{"formula": "Zr₃TlIn₂", "sg": "P4/mmm", "xc": "DFT-r2SCAN", "free-carrier plasma energy without interband screening [eV]": 4.94, "smallest eigenvalue of the unscreened plasma frequency tensor [eV]": 3.27, "lowest plasmon excitation energy [eV]": 14.30, "solar absorptance at zero transmittance [%]": 47, "T_lum (film thickness 10 nm) [%]": 28, "spectral extent of optical hyperbolicity [eV]": 0.00}